NiLa$_2$SiN in P2$_1$/m, no. 11 / r²SCAN / 3p orbital population per Si atom (occupied states): 3.1 / mean energy of the filled silicon 3p states measured from the Fermi level: -1.79 eV / 2p orbital population per N atom (occupied states): 4.0 / mean energy of the filled nitrogen 2p states measured from the Fermi level: -3.19 eV
BiAu$_5$Cu in P4/mmm, no. 123 / r²SCAN / 3d orbital population per Cu atom (occupied states): 9.8 / mean energy of the filled copper 3d states measured from the Fermi level: -2.26 eV / 5d orbital population per Au atom (occupied states): 9.7 / mean energy of the filled gold 5d states measured from the Fermi level: -4.51 eV / 6s orbital population per Bi atom (occupied states): 1.9 / mean energy of the filled bismuth 6s states measured from the Fermi level: -11.01 eV
Al$_3$FeSc$_2$ in P6$_3$/mmc, no. 194 / r²SCAN / 3d orbital population per Sc atom (occupied states): 1.8 / mean energy of the filled scandium 3d states measured from the Fermi level: -1.59 eV / 3d orbital population per Fe atom (occupied states): 6.7 / mean energy of the filled iron 3d states measured from the Fermi level: -2.48 eV / 3p orbital population per Al atom (occupied states): 2.6 / mean energy of the filled aluminum 3p states measured from the Fermi level: -3.12 eV
Sn$_3$Zr$_4$Sc$_2$C$_3$ in C2/c, no. 15 / r²SCAN / 3d orbital population per Sc atom (occupied states): 1.8 / mean energy of the filled scandium 3d states measured from the Fermi level: -2.24 eV / 4d orbital population per Zr atom (occupied states): 2.9 / 5s orbital population per Sn atom (occupied states): 1.5 / mean energy of the filled tin 5s states measured from the Fermi level: -7.42 eV / 5p orbital population per Sn atom (occupied states): 2.8
InPd$_6$Y in P4/mmm, no. 123 / r²SCAN / 5p orbital population per In atom (occupied states): 1.8 / mean energy of the filled indium 5p states measured from the Fermi level: -3.68 eV
AuMnLa$_2$C in P4/mmm, no. 123 / r²SCAN / 5d orbital population per La atom (occupied states): 2.2 / mean energy of the filled lanthanum 5d states measured from the Fermi level: -2.33 eV / 4f orbital population per La atom (occupied states): 0.2 / mean energy of the filled lanthanum 4f states measured from the Fermi level: -1.96 eV / 3d orbital population per Mn atom (occupied states): 5.5 / mean energy of the filled manganese 3d states measured from the Fermi level: -2.94 eV
Cd$_2$KCsAs$_2$ in P4mm, no. 99 / r²SCAN+rVV10 / 5p orbital population per Cs atom (occupied states): 5.9 / occupied Cs 5p band centre relative to the VBM: -9.57 eV / 3p orbital population per K atom (occupied states): 6.0 / occupied K 3p band centre relative to the VBM: -15.11 eV / 4d orbital population per Cd atom (occupied states): 10 / occupied Cd 4d band centre relative to the VBM: -8.77 eV
Rh$_3$Sb$_2$As$_2$ in P2$_1$/c, no. 14 / r²SCAN / 4s orbital population per As atom (occupied states): 1.7 / mean energy of the filled arsenic 4s states measured from the Fermi level: -11.77 eV / 4p orbital population per As atom (occupied states): 3.3 / mean energy of the filled arsenic 4p states measured from the Fermi level: -4.12 eV